Computed values

According to PBEsol, orthorhombic PbCd₂S₃ (space group No. 44) has a mean electronic relative permittivity of 6.580 and a long-wavelength refractive index (mean over directions) of 2.565.

According to PBEsol, K3Lu3Se2S4 (space group C2/m) has a mean electronic relative permittivity of 5.290 and a long-wavelength refractive index (mean over directions) of 2.300.

According to PBEsol, monoclinic Bi₂Se₃ (space group No. 11) (-4.5% isotropic strain within the (100) plane) (remark: doubtful) has a mean electronic relative permittivity of 16.84 and a long-wavelength refractive index (mean over directions) of 4.104. As measured, unstrained Bi2Se3 (R-3m) has an electronic permittivity of 29 (in the basal plane, 298 K, from oscillator fit, free-carrier term separated, infrared reflectance).

According to r2SCAN+D4, monoclinic CsAlS₂ (space group No. 15) has a mean electronic relative permittivity of 3.308 and a long-wavelength refractive index (mean over directions) of 1.819.